First-principles data

VIrO5 in C2/c was studied in r2SCAN meta-GGA, where its S_vib(50 K) equals 9.1 J/(mol K), its S_vib(100 K) equals 31.5 J/(mol K), its S_vib(200 K) equals 81.9 J/(mol K), its S_vib(298 K) equals 126.7 J/(mol K), its S_vib(600 K) equals 226.8 J/(mol K) and its S_vib(1000 K) equals 310.8 J/(mol K).